Computed values

1. orthorhombic Ga1 Mg1 Sr1 Zn2 in #44: PBEsol (remark: without LO-TO splitting) maximum zone-center phonon frequency (no LO-TO splitting) 248 cm^-1
2. α-trisilicon tetranitride: r²SCAN Δa/a$_{0}$ in percent at a ΔV/V$_{0}$ of 1% 0.34, percentage change in lattice constant c for a volume change of 1% 0.32
3. TiPtSe2Te2 in P3m1: rev-vdW-DF2 mean atomic volume 24.1 Å3/atom
4. monoclinic Ac1 O9 Pu2 Rb3 in #5: r2SCAN+U total magnetic moment per atom 0.00 μ_B/atom
5. (010) monoclinic In1 Pt1 surface in #12: r²SCAN surface energy per unit area 1.14 J m-2
6. ZrB$_{2}$/diamond(111) Schottky contact: r2SCAN with HSE06 band edges (remark: this method failed its lab check) n-type Schottky barrier 4.29 eV, p-type Schottky barrier 1.00 eV
7. monoclinic Ca2 Fe1 O6 Ta1 in #11: r2SCAN+U stiffness coefficient c$_{11}$ 275 GPa, stiffness coefficient c$_{12}$ 104 GPa, stiffness coefficient c$_{13}$ 119 GPa, stiffness coefficient c$_{22}$ 329 GPa, stiffness coefficient c$_{23}$ 110 GPa, stiffness coefficient c$_{33}$ 292 GPa
8. monoclinic Al1 Bi1 Ga2 Se6 in #15: r2SCAN+rVV10 in-plane electron effective mass 0.29 m₀, m$_{e}$* (DOS) 0.66 m₀, conduction-band effective DOS at room temperature 1.3e+19 per cm³, energy separation between the two lowest conduction bands 0.72 eV, hole effective mass m$_{h}$* 1.4 m₀, in-plane hole effective mass m*$_{h}$,∥ 1.0 m₀
9. U2Pu3O10 in C2/m: r2SCAN+U depth of the other spin channel's band edge below the valence band maximum 2.52 eV, spin splitting between the conduction band edges 1.24 eV
10. (10$\bar{1}$2) hexagonal Al3 Ca2 Rh1 surface in #194: r²SCAN work function φ 3.04 eV
11. tetragonal Ni1 Ta2 W1 in #123: SevenNet-l3i5 (machine-learned potential) (remark: without LO-TO splitting) maximum zone-center phonon frequency (no LO-TO splitting) 162 cm^-1
12. triclinic Ba2 La1 O6 Ru1 in #2, under biaxial strain of +1% in the (100) plane, other dimensions fixed: vdW-DF-C09 (remark: not the ground state) total magnetic moment per atom 0.30 μ_B/atom